NiAs-type AlAs in P6_3/mmc | SCAN | unit cell volume: 72.16 Å³ | number of formula units Z: 2 | volume per atom: 18.04 Å³
GaInF4 in C2/c | hybrid DFT (HSE06) | conventional cell volume (24 atoms): 358.6 Å³ | volume per atom: 14.94 Å³
YNbAl in P4/nmm | DFT (r2SCAN) | unit-cell volume (6 atoms): 136.5 Å³
Sr2YScAu4Zn4 in C2/m | DFT (r2SCAN) | volume of the conventional unit cell (24 atoms): 533.3 Å³
Mg2WPd9 in P4/mmm | MACE-MPA-0 (machine-learned potential) | unit cell volume (12 atoms): 187.5 Å³
Sc4AuSnC2 in P-6m2 | DFT (r2SCAN) | cell volume V (8 atoms): 140.1 Å³
LuRh2InBi in I4mm | PET-OMat-S (machine-learned potential) | cell volume V (10 atoms): 240.6 Å³ | volume per atom: 24.06 Å³
HfSiO4 in Cmmm | MACE-MPA-0+D3(BJ) (machine-learned potential) | unit cell volume: 120.4 Å³ | number of formula units Z: 2